Calculations on AlGaTe2 in Cm with r2SCAN+D4 yield a net magnetic moment of 0.00 μB per formula unit. With r2SCAN, we obtain for CoPd3 in P63/mmc a total magnetic moment of 3.22 μB per formula unit.